First-principles data

Formula & Space group & System & Functional & Remark & Result \\
\hline
cubic CdSe & No. 216 & biaxial ε∥ = -3%, (110) plane & DFT-LDA & - & energy relative to the unstrained structure 12.40 meV atom⁻¹; ⟨σ∥⟩ (tension positive) -2.368 GPa \\
Al7P6Sb & Cm & -0.75% uniaxial strain along [010] & GFN1-xTB (tight binding) & - & energy relative to the unstrained structure 0.376 meV atom⁻¹; uniaxial stress σ (positive in tension) -0.746 GPa \\
SnLa2MgO6 & No. 148 & [0001] axis strained uniaxially by +1.6% & optPBE-vdW & - & energy relative to the unstrained structure 1.847 meV atom⁻¹; uniaxial stress σ (positive in tension) 2.973 GPa \\
Si5Ge3Sn2 & Cm & +1.5% uniaxial strain along [001] & SevenNet-0 (machine-learned potential) & - & energy relative to the unstrained structure 0.977 meV atom⁻¹; uniaxial stress σ (positive in tension) 0.931 GPa \\
wurtzite InSb & No. 186 & +1.12% [11-20]/[0001] shear strain & GGA-PBEsol & - & energy relative to the unstrained structure 0.214 meV atom⁻¹; shear stress τ 0.181 GPa \\
ZrHfSeO5 & No. 6 & [010] axis strained uniaxially by -1% & rev-vdW-DF2 & - & energy relative to the unstrained structure 1.212 meV atom⁻¹; uniaxial stress σ (positive in tension) -2.774 GPa \\
SnPb3STe3 & No. 160 & [0001] axis strained uniaxially by +2% & DFT-LDA & - & energy relative to the unstrained structure 1.132 meV atom⁻¹; uniaxial stress σ (positive in tension) 0.664 GPa \\
HgMgGe2As4 & No. 82 & [001] axis strained uniaxially by +2.4% & r²SCAN & - & energy relative to the unstrained structure 2.139 meV atom⁻¹; uniaxial stress σ (positive in tension) 1.177 GPa \\
NaICl2 & No. 15 & biaxial ε∥ = -1%, (001) plane & WC & - & energy relative to the unstrained structure 0.528 meV atom⁻¹; ⟨σ∥⟩ (tension positive) -0.165 GPa \\
NiFe2Mn & No. 139 & biaxial ε∥ = +1%, (001) plane & MEAM (force field) & - & energy relative to the unstrained structure 0.869 meV atom⁻¹; ⟨σ∥⟩ (tension positive) 1.112 GPa \\
TaAs2 & No. 12 & [010] axis strained uniaxially by -1.5% & SOGGA & - & energy relative to the unstrained structure 2.620 meV atom⁻¹; uniaxial stress σ (positive in tension) -3.251 GPa \\
corundum V2O3 & - & biaxial ε∥ = +1%, (11-20) plane & r²SCAN & doubtful & energy relative to the unstrained structure 1.077 meV atom⁻¹; ⟨σ∥⟩ (tension positive) 2.181 GPa \\
BaAgBi & P63/mmc & +1.5% biaxial strain in the (11-20) plane & MACE-MPA-0 (machine-learned potential) & - & energy relative to the unstrained structure 2.526 meV atom⁻¹; ⟨σ∥⟩ (tension positive) 0.779 GPa \\
Ge2Sn4Se5Te & No. 156 & +4.5% [1-100]/[11-20] shear strain & GGA-PBEsol & - & energy relative to the unstrained structure 5.270 meV atom⁻¹; shear stress τ 1.371 GPa \\
Pt5Ta & No. 12 & biaxial ε∥ = +3%, (001) plane & EAM (force field) & - & energy relative to the unstrained structure 8.717 meV atom⁻¹; ⟨σ∥⟩ (tension positive) 2.427 GPa \\
AlNi2Pd & No. 123 & [001] axis strained uniaxially by -1.5% & PET-OMat-S (machine-learned potential) & - & energy relative to the unstrained structure 1.087 meV atom⁻¹; uniaxial stress σ (positive in tension) -1.837 GPa \\
InAlSi2S6 & No. 8 & [100] axis strained uniaxially by -1.2% & rVV10 & - & energy relative to the unstrained structure 0.474 meV atom⁻¹; uniaxial stress σ (positive in tension) -0.599 GPa \\
Ge2N2O & No. 36 & uniaxial [010] strain of +2%, laterally clamped & BLYP & - & energy relative to the unstrained structure 2.475 meV atom⁻¹; uniaxial stress σ (positive in tension) 2.608 GPa \\
scheelite-type MoCaO4 & - & biaxial ε∥ = +2%, (001) plane & MACE-MPA-0 (machine-learned potential) & - & energy relative to the unstrained structure 4.324 meV atom⁻¹; ⟨σ∥⟩ (tension positive) 2.377 GPa \\
zircon-type HfSiO4 & - & [110] axis strained uniaxially by -3% & GGA-PBEsol & - & energy relative to the unstrained structure 4.893 meV atom⁻¹; uniaxial stress σ (positive in tension) -4.779 GPa \\
CrSi2 & Fddd & +1.12% shear strain between [010] and [100] & GGA-PBEsol & - & energy relative to the unstrained structure 0.788 meV atom⁻¹; shear stress τ 1.952 GPa \\
Ag4PtPd4 & No. 139 & uniaxial [001] strain of +2%, laterally clamped & PET-OMat-S (machine-learned potential) & - & energy relative to the unstrained structure 3.261 meV atom⁻¹; uniaxial stress σ (positive in tension) 3.151 GPa \\
Sn4HfS8Se2 & No. 12 & biaxial ε∥ = -1.5%, (001) plane & SevenNet-l3i5+D3(BJ) (machine-learned potential) & - & energy relative to the unstrained structure 2.414 meV atom⁻¹; ⟨σ∥⟩ (tension positive) -1.176 GPa \\
SnBi2CaO6 & No. 146 & uniaxial [11-20] strain of +1%, laterally clamped & r²SCAN & - & energy relative to the unstrained structure 0.677 meV atom⁻¹; uniaxial stress σ (positive in tension) 1.456 GPa \\
ordered Mo0.5W0.5O3 & No. 99 & biaxial ε∥ = -1%, (001) plane & GGA-PBEsol & - & energy relative to the unstrained structure 3.908 meV atom⁻¹; ⟨σ∥⟩ (tension positive) -4.211 GPa \\
Ba3Mg6Pt3Ag2Au & Fmm2 & +3% biaxial strain in the (010) plane & r²SCAN & - & energy relative to the unstrained structure 10.70 meV atom⁻¹; ⟨σ∥⟩ (tension positive) 2.283 GPa \\
Cu3AsSe4 & No. 215 & [001] axis strained uniaxially by -2% & PET-OMat-S (machine-learned potential) & - & energy relative to the unstrained structure 0.900 meV atom⁻¹; uniaxial stress σ (positive in tension) -0.644 GPa \\
Mg2SiO4 & No. 164 & [1-100] axis strained uniaxially by +1.2% & SevenNet-l3i5 (machine-learned potential) & - & energy relative to the unstrained structure 0.555 meV atom⁻¹; uniaxial stress σ (positive in tension) 1.346 GPa \\
Al5Cr2V2 & No. 71 & biaxial ε∥ = +2%, (001) plane & PET-OMat-S (machine-learned potential) & - & energy relative to the unstrained structure 7.526 meV atom⁻¹; ⟨σ∥⟩ (tension positive) 3.855 GPa \\
BeHF & No. 24 & -3% biaxial strain in (100), no Poisson relaxation & MS1 & - & energy relative to the unstrained structure 5.350 meV atom⁻¹; ⟨σ∥⟩ (tension positive) -2.156 GPa \\
beta-Sn & I41/amd & +2% biaxial strain in the (110) plane & GFN1-xTB (tight binding) & - & energy relative to the unstrained structure 10.71 meV atom⁻¹; ⟨σ∥⟩ (tension positive) 3.651 GPa \\
MgSr5O6 & No. 12 & biaxial ε∥ = +2%, (100) plane & GGA-PBEsol & - & energy relative to the unstrained structure 7.272 meV atom⁻¹; ⟨σ∥⟩ (tension positive) 3.635 GPa \\